{"compound": "NaBeN", "space_group": "P63/mmc, No. 194", "system": "neutral N vacancy, N-rich", "method": "DFT (r2SCAN)", "formation energy [eV]": 4.4}
{"compound": "Ca4AsPO", "space_group": "I4mm, No. 107", "system": "holes", "method": "HSE06 + SOC", "highest power factor over relaxation time (with a coefficient of at least 100 microvolt per K, 300 K) [×10¹⁰ W/(m K² s)]": 6.1}
{"compound": "Cmcm HfGe2(010) on C2/c BiVO4(010)", "method": "r²SCAN+rVV10", "shortest distance across [Å]": 2.03}
{"compound": "C8H24F6N7NiP", "space_group": "P-1, No. 2", "method": "hybrid DFT (HSE06)", "calculated band gap [eV]": 4.8}
{"compound": "PbBi2Po2S2", "space_group": "R-3m, No. 166", "method": "r²SCAN+rVV10", "mean phonon frequency (Pb) [cm-1]": 58, "mean phonon frequency (Bi) [cm-1]": 72, "mean phonon frequency (Po) [cm-1]": 75, "mean phonon frequency (S) [cm-1]": 159}
{"compound": "1T-TaS2/monolayer SnSe", "method": "r²SCAN+rVV10", "unrelaxed work of separation [J/m²]": 0.354, "spacing [Å]": 3.16, "work function of the contact [eV]": 5.19}
{"compound": "CuScSb2S5", "space_group": "Cmc21, No. 36", "method": "HSE06 + SOC", "undoped carriers of each sign (900 K) [per cm³]": 6.3e+15}
{"compound": "CdBe4Te5", "space_group": "I-4m2, No. 119", "system": "electrons", "method": "HSE06 + SOC", "Seebeck coefficient at 600 K (doping 1e+18 per cm³) [μV/K]": -559, "Seebeck coefficient at 600 K (doping 1e+19 per cm³) [μV/K]": -364, "Seebeck coefficient at 600 K (doping 1e+20 per cm³) [μV/K]": -198, "Seebeck coefficient at 600 K (doping 1e+21 per cm³) [μV/K]": -85}
{"compound": "GaAlF6", "space_group": "R-3, No. 148", "system": "Si replacing Al", "method": "r²SCAN with HSE06 band edges", "remark": "further charges may be stable", "transition level above valence band (+1/0) [eV]": 7.01, "transition level below conduction band (+1/0) [eV]": 1.92}
{"compound": "Ca2Zn3", "space_group": "Cmcm, No. 63", "method": "DFT (r2SCAN)", "remark": "metallic, and in good metals electrons carry most of the heat", "bulk over shear modulus": 2.31, "longitudinal sound speed [km/s]": 3.97, "transverse sound speed [km/s]": 2.08, "mean sound speed [km/s]": 2.33, "Debye temperature [K]": 242, "minimum lattice thermal conductivity [W/(m K)]": 0.55}
{"compound": "Zr0.7Sr0.3O1.7/4H-SiC heterojunction", "method": "DFT (r2SCAN)", "remark": "a learned potential made the glass", "insulator density [g/cm³]": 4.948, "insulator's optical permittivity": 3.960}
{"compound": "Ca8BiSbTe4Br2", "space_group": "C222, No. 21", "method": "DFT (PBEsol)", "hole mass (harmonic mean over directions) [m_e]": 0.255}
{"compound": "Na3IO4", "space_group": "Pmn21, No. 31", "method": "r²SCAN shifted to the HSE06 gap", "onset of direct absorption at 1 per μm [eV]": 3.23, "calculated onset above band gap [eV]": 0.01, "onset of direct absorption at 10 per μm [eV]": 4.07, "direct absorption at 589 nm [per μm]": 0.00, "efficiency of an ideal solar cell 0.5 μm thick by direct absorption [%]": 2.6}
{"compound": "Ra(BF4)Cl", "space_group": "Pmn21, No. 31", "method": "hybrid DFT (HSE06)", "calculated least direct gap [eV]": 7.05, "calculated band gap with spin-orbit coupling [eV]": 7.02, "calculated least direct gap with spin-orbit coupling [eV]": 7.02}
{"compound": "BiMnInO6", "space_group": "P-31c, No. 163", "system": "at T = 600 K", "method": "r²SCAN+U", "lattice thermal conductivity within one 100 nm grain (a) [W/(m K)]": 3.3, "lattice thermal conductivity within one 100 nm grain (b) [W/(m K)]": 3.3, "lattice thermal conductivity within one 100 nm grain (c) [W/(m K)]": 3.5}
{"compound": "Ag4TiSe4", "space_group": "I-42m", "method": "r²SCAN+rVV10", "hydrostatic bulk modulus [GPa]": 43.4}
{"compound": "Ca2HfZrN4", "space_group": "P2/m, No. 10", "system": "at T = 600 K", "method": "DFT (r2SCAN)", "frequency below which heat is carried in 100 nm grains (50%) [cm-1]": 152, "frequency below which heat is carried in 100 nm grains (90%) [cm-1]": 369}
{"compound": "C4H6Mn2O6", "space_group": "P21/c, No. 14", "method": "r²SCAN+U+rVV10", "shear modulus [GPa]": 18.7, "Young's modulus [GPa]": 48.8, "Poisson ratio": 0.30, "density [g/cm³]": 2.53, "hydrostatic bulk modulus [GPa]": 39.8, "universal anisotropy index": 1.5}
{"compound": "high-pressure orthorhombic WO2", "method": "r²SCAN+U", "hole mass (along a) [m_e]": 1.0, "hole mass (along b) [m_e]": 1.2, "hole mass (along c) [m_e]": 7.2}
{"compound": "I41/amd Sn(100) on Fm-3m LaSb(100), fit 2", "method": "r²SCAN+rVV10", "work of separation [J/m²]": 0.928, "shortest distance across [Å]": 3.01, "contact potential [eV]": 0.189}
{"compound": "LiHg2InSe2S2", "space_group": "P-4, No. 81", "method": "rSCAN", "hole mass (harmonic mean over directions) [m_e]": 0.339}
{"compound": "a-Sb0.5S0.31As0.19", "method": "r²SCAN+rVV10", "remark": "a learned potential made the glass; this method failed its lab check; its conductivities tend to be low", "Allen-Feldman thermal conductivity (600 K) [W/(m K)]": 0.176}
{"compound": "Ag2ZnCl4", "space_group": "I-42m", "method": "hybrid DFT (HSE06)", "calculated band gap [eV]": 3.9}
{"compound": "chalcopyrite BeSiAs2", "system": "interstitial Be", "method": "hybrid DFT (HSE06)", "transition level above valence band (+2/+1) [eV]": 0.78, "transition level below conduction band (+2/+1) [eV]": 0.88, "transition level above valence band (+1/0) [eV]": 1.17, "transition level below conduction band (+1/0) [eV]": 0.49}